Simulation summary

DFT (r2SCAN) predicts that La3AlCrS7 in P21, #4 has a root-mean-square displacement of chromium atoms along a at 298 K of 0.101 Å, a root-mean-square displacement of chromium atoms along b at 298 K of 0.102 Å, a r.m.s. amplitude of thermal vibration of Cr along the c-axis at T = 298 K of 0.094 Å, a root-mean-square displacement of sulfur atoms along a at 298 K of 0.095 Å, a root-mean-square displacement of sulfur atoms along b at 298 K of 0.103 Å and a r.m.s. amplitude of thermal vibration of S along the c-axis at T = 298 K of 0.094 Å.